Calculated properties

- PbZn4SSe4 in I-4m2: r2SCAN cell volume 494.5 Å³, number of atoms in the cell 20
- Sc3AsO6 in P-1: r2SCAN+rVV10 cell volume 484.0 Å³, number of atoms in the cell 40, volume per atom 12.10 Å³
- CrRu2Ir6 in C2/m: MACE-MPA-0 (machine-learned potential) cell volume 253.3 Å³, number of atoms in the cell 18, volume per atom 14.07 Å³
- CdHg4S2Se3 in Imm2: PET-MAD-S 1.6 (machine-learned potential) cell volume 562.2 Å³, number of formula units Z 2
- Au5Mn2Sb in I4/mmm: r2SCAN cell volume 289.4 Å³, number of atoms in the cell 16
- fcc Ir in Fm-3m: optB88-vdW cell volume (4 atoms) 58.66 Å³, volume per atom 14.66 Å³
- MgCd2ZnS4 in P3m1: PET-MAD-S 1.6 (machine-learned potential) cell volume 185.6 Å³, number of formula units Z 1, volume per atom 23.20 Å³
- rock-salt TaC in Fm-3m: revPBE cell volume (8 atoms) 90.82 Å³, volume per atom 11.35 Å³
- K2ScO6Cl in Fm-3m: HSE06 cell volume 438.0 Å³, number of formula units Z 4
- Sn3GeO8 in C2/m: PBEsol cell volume 275.7 Å³, number of atoms in the cell 24
- hexagonal CrH in P63/mmc: HSE06+D3 cell volume 33.20 Å³, number of formula units Z 2
- Ca2BeP2 in Cmc21: r2SCAN cell volume (Z = 4) 424.4 Å³
- Lu2CdTiO6 in Pm: r2SCAN cell volume (Z = 1) 132.1 Å³
- TaS2 in Pa-3: rev-vdW-DF2 cell volume 221.9 Å³, number of formula units Z 4, volume per atom 18.49 Å³
- SiC in P63/mmc: GFN1-xTB (tight binding) cell volume 38.25 Å³, number of atoms in the cell 4
- Sn4PbSe5 in I4/m: SOGGA cell volume 527.0 Å³, number of atoms in the cell 20, volume per atom 26.35 Å³